Computed values

tetragonal Sc<sub>2</sub>IrGa<sub>5</sub> (space group I4/mmm) was studied in r2SCAN, where its V<sub>zz</sub> at the Sc nucleus equals -2.42 ×10²¹ V/m², its EFG asymmetry parameter η at the Sc site equals 0.07, its Sc quadrupolar coupling constant C<sub>Q</sub> (absolute value) equals 12.9 MHz and its highest Sc NQR frequency equals 2.76 MHz.
rhombohedral Ag<sub>3</sub>Bi<sub>3</sub>ZrS<sub>8</sub> (space group R-3m) was studied in r2SCAN, where its energy above the convex hull equals 24 meV atom⁻¹, its cohesion energy equals 3.58 eV atom⁻¹, its mass per unit volume equals 6.18 g/cm^3 and its formation enthalpy with spin-orbit coupling equals -0.535 eV atom⁻¹.
HfCoCu (space group Cmcm) was studied in r2SCAN, where its E<sub>f</sub> equals -0.19 eV atom⁻¹.
monoclinic Rb<sub>3</sub>CoRh<sub>2</sub>S<sub>6</sub> (space group C2/m) was studied in r2SCAN + SOC, where its hole-band spin splitting equals 0.00 meV, its linear spin-splitting coefficient for holes equals 0.00 eV Å, its energy separation of the spin-split conduction bands equals 0.00 meV and its k-linear conduction-band spin-splitting coefficient equals 0.00 eV Å.
TiSi<sub>2</sub> (021) (Cmcm) on top of cubic CaF<sub>2</sub> (111) was studied in r2SCAN+rVV10 (remark: this method failed a lab check: work of separation), where its interfacial work of separation equals 0.36 J m-2.
Within r2SCAN, tetragonal MoPd<sub>6</sub>In (space group P4/mmm) is found to have a net magnetic moment μ of 0.00 μB/atom.
tetragonal GdIn (space group P4/mmm) was studied in r2SCAN, where its real part ε<sub>1</sub> of the complex permittivity for 633 nm light equals 3.0 and its imaginary part of the dielectric constant at a wavelength of 633 nm equals 19.
A sulfur-for-selenium substitution (S<sub>Se</sub>) in rhombohedral Mg<sub>2</sub>P<sub>2</sub>Se<sub>6</sub> (space group R-3) (Δμ at the growth limit of lowest defect ΔH<sub>f</sub>) was studied in r2SCAN+rVV10 with HSE06 band edges (remark: further charges may be stable), where its defect formation enthalpy with the Fermi energy at midgap equals 0.03 eV.